First-principles data

At the r2SCAN+rVV10 level, Tl2LaPuS4 (space group P2/m) shows a formation energy from the elements of -1.62 eV/atom.